When Ga(NO2)(NO3)4 in I-4 is calculated with DD-RSH-CAM with spin-orbit coupling, the calculated DD-RSH-CAM E_g(min. direct) − E_g(fundamental) is 0.03 eV.
We ran DD-RSH-CAM with spin-orbit coupling on monoclinic Sr2CdWO6 and found that its calculated DD-RSH-CAM E_g(min. direct) − E_g(fundamental) is 0.07 eV.
We ran DD-RSH-CAM with spin-orbit coupling on GeSi4C5 in Imm2, #44 and found that its calculated DD-RSH-CAM E_g(min. direct) − E_g(fundamental) is 0.02 eV.
We ran DD-RSH-CAM on La3NdHf4O14 in R-3m (remark: 4f levels left out) and found that its calculated DD-RSH-CAM E_g(min. direct) − E_g(fundamental) is 0.02 eV.